Simulation summary

SrPb2Se3 in P-3m1; r2SCAN, of the electrons alone, at long wavelengths; birefringence 0.254; refractive index 3.070